Calculated properties

Y2O2Te (I4/mmm); r²SCAN; magnetic moment: 0.00 μB/formula unit
Rh-Tl compound Rh2Tl3 (I4/mcm, no. 140); r²SCAN; magnetic moment: 0.00 μB/formula unit
manganese tin selenide Mn2SnSe4 (Cmmm, no. 65); r2SCAN+rVV10; magnetic moment: 0.00 μB/formula unit
tantalum titanium nitride Ta3Ti2N5 (P-6m2, no. 187); OFR2 (remark: another spin order may be lower); magnetic moment: 1.66 μB/formula unit
TlCoF6 (R-3); PBEsol (remark: another spin order may be lower); magnetic moment: 4.0 μB/formula unit
CaRuPb2O6 (R-3); r²SCAN; magnetic moment: 2.0 μB/formula unit
Rh2Zn2H (Cmce); r²SCAN; magnetic moment: 0.00 μB/formula unit
Eu2ZnGe2OS6 (P-421m, no. 113); PBE+D3 (remark: in its own antiferromagnetic order); magnetic moment: 0.00 μB/formula unit
Pb7Ti4Sn3O21 (R3); r²SCAN; magnetic moment: 0.00 μB/formula unit
lithium thallium plutonium sulfide LiTlPu2S4 (Cmcm, no. 63); r²SCAN; magnetic moment: 0.00 μB/formula unit
Mg2GdAu (I4/mmm); TASK; magnetic moment: 0.00 μB/formula unit
SrZnAsF (P4/nmm, no. 129); r²SCAN; magnetic moment: 0.00 μB/formula unit
barium lanthanum platinum oxide BaLa2PtO5 (P4/mbm, no. 127); r²SCAN; magnetic moment: 0.00 μB/formula unit
NaGaGe2O6 (C2/c, no. 15); HSE06; magnetic moment: 0.00 μB/formula unit
lithium yttrium telluride LiYTe2 (R-3m, no. 166); r2SCAN+rVV10; magnetic moment: 0.00 μB/formula unit
gallium aluminum antimonide GaAlSb2 (R3m, no. 160); r²SCAN; magnetic moment: 0.00 μB/formula unit